Computed values

crystal	symmetry	functional	result
CdHe2HfF6	Fm-3m	DFT-HSE06	unit cell volume (Z = 4) 610.3 Å³
GdRh3B	Pm-3m	MACE-MPA-0 (machine-learned potential)	volume of the conventional unit cell 75.21 Å³; number of atoms in the cell 5; volume per atom 15.04 Å³
A7 antimony	-	DFT-PBEsol	unit-cell volume (hexagonal axes, 6 atoms) 179.2 Å³
tetragonal Ag8Sn	I4/mmm, #139	GFN1-xTB (tight binding)	unit cell volume 330.0 Å³; number of formula units Z 2
rhombohedral CdIn2SnO6	R3, #146	SevenNet-0 (machine-learned potential)	unit cell volume (hexagonal axes) 403.1 Å³; number of formula units Z 3
NbVS2	Pnnm	DFT-r2SCAN	cell volume 122.6 Å³; number of atoms in the cell 8; volume per atom 15.32 Å³
monoclinic Ga2NP	Cm, #8	r2SCAN+D3(BJ)	volume of the conventional unit cell 123.5 Å³; number of formula units Z 2; volume per atom 15.44 Å³
cubic Ag4I3Cl	Pm-3m, #221	DFT-PBEsol	unit cell volume 202.6 Å³; number of formula units Z 1; volume per atom 25.33 Å³
rhombohedral HgInPSe	R3m, #160	PET-MAD-S 1.6 (machine-learned potential)	cell volume V (hexagonal axes) 328.1 Å³; number of formula units Z 3
CdGaSbS	Pca21	r2SCANh	unit-cell volume 428.6 Å³; number of atoms in the cell 16
orthorhombic ordered PbHf0.5Ti0.5O3	Imm2, #44	DFT-PBEsol	cell volume V (20 atoms) 264.6 Å³
rhombohedral Au2AgAl	R-3m, #166	DFT-PBEsol	unit-cell volume (hexagonal axes) 199.7 Å³; number of atoms in the cell 12
hexagonal Zr3Al3C5	P63/mmc, #194	SevenNet-l3i5 (machine-learned potential)	cell volume (22 atoms) 271.5 Å³; volume per atom 12.34 Å³
cubic magnesium hexafluorozirconate (MgZrF6)	Fm-3m, #225	DFT-r2SCAN	conventional cell volume (32 atoms) 508.2 Å³
rhombohedral silicon phosphide (SiP)	R-3m, #166	rev-vdW-DF2	unit-cell volume (hexagonal axes) 244.9 Å³; number of formula units Z 6
monoclinic GaNF	C2/m, #12	optB86b-vdW	unit cell volume 228.5 Å³; number of atoms in the cell 12